Computed values

TiVMoCo (P4mm) / r2SCAN / per-atom electron population of the occupied Co(3d) states: 7.8 / E_F-referenced center of mass of the occupied Co 3d partial DOS: -2.41 eV
KSrSnCl5 (C2/c) / r2SCAN+rVV10 / per-atom electron population of the occupied K(3p) states: 6.0 / potassium 3p band centre (filled states only, valence band top at zero): -12.35 eV / per-atom electron population of the occupied Sn(5s) states: 1.9 / tin 5s band centre (filled states only, valence band top at zero): -4.39 eV / per-atom electron population of the occupied Sn(5p) states: 1.4 / per-atom electron population of the occupied Cl(3p) states: 5.6
Ti2FeGe2 (C2/m) / r2SCAN / per-atom electron population of the occupied Ti(3d) states: 3.0 / E_F-referenced center of mass of the occupied Ti 3d partial DOS: -1.79 eV / per-atom electron population of the occupied Fe(3d) states: 6.9 / E_F-referenced center of mass of the occupied Fe 3d partial DOS: -2.39 eV / per-atom electron population of the occupied Ge(4s) states: 1.4 / E_F-referenced center of mass of the occupied Ge 4s partial DOS: -9.54 eV
LaAlMoO6 (P312) / r2SCAN / per-atom electron population of the occupied Mo(4d) states: 3.3 / molybdenum 4d band centre (filled states only, valence band top at zero): -4.08 eV / per-atom electron population of the occupied O(2p) states: 4.9 / oxygen 2p band centre (filled states only, valence band top at zero): -1.97 eV
HfZr3C3N (R3m) / r2SCAN / per-atom electron population of the occupied N(2p) states: 4.2 / E_F-referenced center of mass of the occupied N 2p partial DOS: -4.60 eV
InB5O8(OH)2 (C2) / r2SCAN / per-atom electron population of the occupied In(5s) states: 0.5 / indium 5s band centre (filled states only, valence band top at zero): -5.51 eV / per-atom electron population of the occupied In(5p) states: 0.7 / indium 5p band centre (filled states only, valence band top at zero): -3.72 eV / per-atom electron population of the occupied H(1s) states: 0.4 / hydrogen 1s band centre (filled states only, valence band top at zero): -7.03 eV
Am2Ti3O8 (C2/m) / r2SCAN+U / per-atom electron population of the occupied Am(6d) states: 1.0 / E_F-referenced center of mass of the occupied Am 6d partial DOS: -5.91 eV / per-atom electron population of the occupied Am(5f) states: 6.6 / E_F-referenced center of mass of the occupied Am 5f partial DOS: -0.41 eV / per-atom electron population of the occupied Ti(3d) states: 2.0 / E_F-referenced center of mass of the occupied Ti 3d partial DOS: -5.71 eV
RbScIn2Br6 (R-3) / r2SCAN+rVV10 / per-atom electron population of the occupied Br(4p) states: 5.4 / bromine 4p band centre (filled states only, valence band top at zero): -2.04 eV
CaLu2 (Fd-3m) / r2SCAN / per-atom electron population of the occupied Lu(5d) states: 2.2 / E_F-referenced center of mass of the occupied Lu 5d partial DOS: -0.95 eV / per-atom electron population of the occupied Lu(4f) states: 14 / E_F-referenced center of mass of the occupied Lu 4f partial DOS: -5.37 eV
MgCuZn11 (C2/m) / r2SCAN / per-atom electron population of the occupied Cu(3d) states: 9.8 / E_F-referenced center of mass of the occupied Cu 3d partial DOS: -3.73 eV / per-atom electron population of the occupied Zn(3d) states: 10 / E_F-referenced center of mass of the occupied Zn 3d partial DOS: -7.93 eV
NaBaLaH6 (P3) / r2SCAN / per-atom electron population of the occupied H(1s) states: 1.4 / hydrogen 1s band centre (filled states only, valence band top at zero): -1.16 eV
Y4RhSe2S (P2/m) / r2SCAN / per-atom electron population of the occupied Y(4d) states: 2.0 / E_F-referenced center of mass of the occupied Y 4d partial DOS: -3.13 eV / per-atom electron population of the occupied Rh(4d) states: 8.4 / E_F-referenced center of mass of the occupied Rh 4d partial DOS: -2.60 eV / per-atom electron population of the occupied Se(4p) states: 4.7 / E_F-referenced center of mass of the occupied Se 4p partial DOS: -4.58 eV
K3Y3PaS8 (R-3m) / r2SCAN+rVV10 / per-atom electron population of the occupied S(3p) states: 4.8 / sulfur 3p band centre (filled states only, valence band top at zero): -3.56 eV
HgCoPu2O8 (Cmmm) / r2SCAN+U / per-atom electron population of the occupied Pu(5f) states: 4.7 / plutonium 5f band centre (filled states only, valence band top at zero): -2.17 eV / per-atom electron population of the occupied O(2p) states: 4.6 / oxygen 2p band centre (filled states only, valence band top at zero): -2.98 eV
ScAu2In2 (Pmmn) / r2SCAN / per-atom electron population of the occupied Sc(3d) states: 1.8 / E_F-referenced center of mass of the occupied Sc 3d partial DOS: -2.50 eV / per-atom electron population of the occupied Au(5d) states: 9.6 / E_F-referenced center of mass of the occupied Au 5d partial DOS: -5.39 eV / per-atom electron population of the occupied In(5s) states: 1.3 / E_F-referenced center of mass of the occupied In 5s partial DOS: -5.97 eV
Nb13In3 (Amm2) / r2SCAN / per-atom electron population of the occupied Nb(4d) states: 4.2 / E_F-referenced center of mass of the occupied Nb 4d partial DOS: -1.81 eV / per-atom electron population of the occupied In(5s) states: 1.0 / E_F-referenced center of mass of the occupied In 5s partial DOS: -6.47 eV / per-atom electron population of the occupied In(5p) states: 2.3 / E_F-referenced center of mass of the occupied In 5p partial DOS: -2.89 eV
C22H36N4O12 (P-1) / r2SCAN+rVV10 / per-atom electron population of the occupied C(2p) states: 2.7 / carbon 2p band centre (filled states only, valence band top at zero): -5.05 eV / per-atom electron population of the occupied H(1s) states: 0.7 / hydrogen 1s band centre (filled states only, valence band top at zero): -5.68 eV / per-atom electron population of the occupied O(2p) states: 4.7 / oxygen 2p band centre (filled states only, valence band top at zero): -2.79 eV
RbTlCu2Br4 (I222) / r2SCAN+rVV10 / per-atom electron population of the occupied Rb(4p) states: 6.0 / rubidium 4p band centre (filled states only, valence band top at zero): -10.49 eV / per-atom electron population of the occupied Tl(6s) states: 2.0 / thallium 6s band centre (filled states only, valence band top at zero): -4.51 eV / per-atom electron population of the occupied Tl(6p) states: 0.9 / per-atom electron population of the occupied Cu(3d) states: 9.8
Ba2AgUO6 (C2/m) / r2SCAN / per-atom electron population of the occupied U(5f) states: 2.5 / uranium 5f band centre (filled states only, valence band top at zero): -2.57 eV / per-atom electron population of the occupied O(2p) states: 4.9 / oxygen 2p band centre (filled states only, valence band top at zero): -2.75 eV
Ca2AuGe2Si (Fmmm) / r2SCAN / per-atom electron population of the occupied Au(5d) states: 9.7 / E_F-referenced center of mass of the occupied Au 5d partial DOS: -5.60 eV / per-atom electron population of the occupied Ge(4s) states: 1.4 / E_F-referenced center of mass of the occupied Ge 4s partial DOS: -9.33 eV / per-atom electron population of the occupied Ge(4p) states: 3.5 / E_F-referenced center of mass of the occupied Ge 4p partial DOS: -3.30 eV
ordered Ba0.5Sr0.5Si2 (Pnma) / r2SCAN / per-atom electron population of the occupied Ba(5p) states: 6.0 / barium 5p band centre (filled states only, valence band top at zero): -13.12 eV / per-atom electron population of the occupied Si(3p) states: 3.1 / silicon 3p band centre (filled states only, valence band top at zero): -2.21 eV
Ca2ZnSn3 (P63/mmc) / r2SCAN / per-atom electron population of the occupied Zn(3d) states: 10 / E_F-referenced center of mass of the occupied Zn 3d partial DOS: -8.15 eV / per-atom electron population of the occupied Sn(5s) states: 1.6 / E_F-referenced center of mass of the occupied Sn 5s partial DOS: -7.99 eV / per-atom electron population of the occupied Sn(5p) states: 3.5 / E_F-referenced center of mass of the occupied Sn 5p partial DOS: -2.90 eV
ordered MgI0.5Cl1.5 (P-3m1) / r2SCAN+rVV10 / per-atom electron population of the occupied I(5p) states: 5.6 / iodine 5p band centre (filled states only, valence band top at zero): -0.61 eV / per-atom electron population of the occupied Cl(3p) states: 5.7 / chlorine 3p band centre (filled states only, valence band top at zero): -2.38 eV
C17H11NdO11 (P-1) / r2SCAN+rVV10 / per-atom electron population of the occupied O(2p) states: 4.6 / oxygen 2p band centre (filled states only, valence band top at zero): -3.74 eV
CrCo2Ir (Cmcm) / r2SCAN / per-atom electron population of the occupied Cr(3d) states: 5.0 / E_F-referenced center of mass of the occupied Cr 3d partial DOS: -2.69 eV / per-atom electron population of the occupied Co(3d) states: 7.7 / E_F-referenced center of mass of the occupied Co 3d partial DOS: -2.78 eV / per-atom electron population of the occupied Ir(5d) states: 8.0 / E_F-referenced center of mass of the occupied Ir 5d partial DOS: -3.81 eV
CaFeAl3 (Pm-3m) / r2SCAN / per-atom electron population of the occupied Fe(3d) states: 7.3 / E_F-referenced center of mass of the occupied Fe 3d partial DOS: -2.05 eV / per-atom electron population of the occupied Al(3p) states: 2.3 / E_F-referenced center of mass of the occupied Al 3p partial DOS: -2.91 eV
MnCoIrSn (F-43m) / r2SCAN / per-atom electron population of the occupied Sn(5s) states: 1.4 / E_F-referenced center of mass of the occupied Sn 5s partial DOS: -8.92 eV / per-atom electron population of the occupied Sn(5p) states: 3.1 / E_F-referenced center of mass of the occupied Sn 5p partial DOS: -4.44 eV
Y12MgFe6 (Im-3) / r2SCAN / per-atom electron population of the occupied Y(4d) states: 2.1 / E_F-referenced center of mass of the occupied Y 4d partial DOS: -1.33 eV / per-atom electron population of the occupied Fe(3d) states: 6.8 / E_F-referenced center of mass of the occupied Fe 3d partial DOS: -2.20 eV
Sr4GeSe5 (I4) / r2SCAN+rVV10 / per-atom electron population of the occupied Ge(4s) states: 1.9 / germanium 4s band centre (filled states only, valence band top at zero): -6.08 eV / per-atom electron population of the occupied Ge(4p) states: 1.9 / per-atom electron population of the occupied Se(4p) states: 5.3 / selenium 4p band centre (filled states only, valence band top at zero): -1.44 eV
YPtAl4 (Cmcm) / r2SCAN / per-atom electron population of the occupied Y(4d) states: 2.3 / E_F-referenced center of mass of the occupied Y 4d partial DOS: -2.55 eV / per-atom electron population of the occupied Pt(5d) states: 9.0 / E_F-referenced center of mass of the occupied Pt 5d partial DOS: -4.82 eV / per-atom electron population of the occupied Al(3p) states: 2.1 / E_F-referenced center of mass of the occupied Al 3p partial DOS: -3.66 eV
Rb3TlF6 (I4/mmm) / r2SCAN / per-atom electron population of the occupied Rb(4p) states: 6.0 / rubidium 4p band centre (filled states only, valence band top at zero): -8.41 eV / per-atom electron population of the occupied Tl(6s) states: 0.6 / thallium 6s band centre (filled states only, valence band top at zero): -4.73 eV / per-atom electron population of the occupied Tl(6p) states: 0.5 / thallium 6p band centre (filled states only, valence band top at zero): -2.60 eV
A15 V3Pt / r2SCAN / per-atom electron population of the occupied V(3d) states: 3.9 / E_F-referenced center of mass of the occupied V 3d partial DOS: -1.84 eV / per-atom electron population of the occupied Pt(5d) states: 8.7 / E_F-referenced center of mass of the occupied Pt 5d partial DOS: -4.84 eV